Formula & Space group & Functional & Result \\
\hline
monoclinic Hg3RbF7 & C2/m & r²SCAN & unit-cell volume (Z = 2) 360.1 Å³ \\
AgCuAl2Te4 & I-4 & HSEsol & unit-cell volume 452.0 Å³; number of formula units Z 2; volume per atom 28.25 Å³ \\
orthorhombic Pt3PdBa4 & Pmm2 & r²SCAN & unit-cell volume (Z = 1) 238.3 Å³; volume per atom 29.79 Å³ \\
PdTeO4 & P21/c & r²SCAN & unit-cell volume (Z = 2) 145.2 Å³ \\
ScCoZn & Imma & r²SCAN & unit-cell volume (12 atoms) 175.3 Å³; volume per atom 14.61 Å³ \\
tetragonal Ni2YP2 & I4/mmm & r²SCAN & unit-cell volume (Z = 2) 139.2 Å³ \\
tetragonal SnMgGd & I4/mmm & r²SCAN & unit-cell volume 312.6 Å³; number of formula units Z 4 \\
orthorhombic OsIrO4 & Pmmm & r²SCAN & unit-cell volume (12 atoms) 127.7 Å³ \\
trigonal Sn2AlPO6 & P-31c & r2SCAN+rVV10 & unit-cell volume (Z = 2) 266.6 Å³ \\
cubic InTi3N & Pm-3m & PBEsol & unit-cell volume (Z = 1) 71.51 Å³; volume per atom 14.30 Å³ \\
Pt2AgZn & P4/mmm & LDA & unit-cell volume 57.64 Å³; number of formula units Z 1 \\
rhombohedral Ge5SiC2 & R3m & r2SCAN+rVV10 & unit-cell volume (hexagonal axes) 399.4 Å³; number of atoms in the cell 24 \\